Simulation summary

DFT-PBEsol run on rhombohedral sodium europium sulfide NaEuS2 in R-3m, no. 166 finished: resistivity ρ at 300 K = 59.0 μΩ-cm
DFT-r2SCAN run on cubic NiSbSe in P2_13, no. 198 finished: resistivity ρ at 300 K = 31.0 μΩ-cm
DFT-r2SCAN run on PtNi4Al5 in P4/mmm finished: resistivity ρ at 300 K = 11.2 μΩ-cm
DFT-r2SCAN run on tetragonal Rh-Cu-Al compound RhCu4Al5 in P4/m, no. 83 finished: resistivity ρ at 300 K = 9.5 μΩ-cm
DFT-PBEsol run on Sc2Sb in P4/nmm finished: resistivity ρ at 300 K = 40.4 μΩ-cm
DFT-r2SCAN run on tetragonal yttrium zinc copper silicide YZnCuSi2 in I-4m2, no. 119 finished: resistivity ρ at 300 K = 26.5 μΩ-cm
DFT-PBEsol run on ScPd6Sb in P4/mmm finished: resistivity ρ at 300 K = 26.2 μΩ-cm
PBEsol with spin–orbit coupling run on Mg4Ir2GeSi in P-6m2 finished: resistivity ρ at 300 K = 13.0 μΩ-cm
DFT-r2SCAN run on orthorhombic ordered Zr0.5Ti0.5C in Pmmn, no. 59 finished: resistivity ρ at 300 K = 19.6 μΩ-cm
DFT-r2SCAN run on hexagonal calcium titanium boride CaTiB4 in P6/mmm, no. 191 finished: resistivity ρ at 300 K = 14.9 μΩ-cm
DFT-PBEsol run on trigonal V6CO2 in P-31m, no. 162, lattice fixed to that of Ti6CO2 (remark: doubtful) finished: resistivity ρ at 300 K = 83.9 μΩ-cm
DFT-r2SCAN run on tetragonal lanthanum ruthenium rhodium silicide La2Ru3RhSi4 in P-4m2, no. 115 finished: resistivity ρ at 300 K = 23.0 μΩ-cm